1. Im-3m Li(111) on P-6m2 MoP(10-11): r2SCAN+rVV10 work of separation 2.65 J/m², shortest distance across 2.36 Å, contact potential -1.48 eV
2. CdZn3O4 (P-4m2): LDA+U (remark: doubtful) mean electronic relative permittivity 5.369, long-wavelength refractive index (mean over directions) 2.317
3. LiCa2IO6 (P21/c): r²SCAN volume 11.7 Å³/atom
4. Sc6Fe16Ga7Ge (Fm-3m): r²SCAN shear modulus 42 GPa, Young's modulus 113 GPa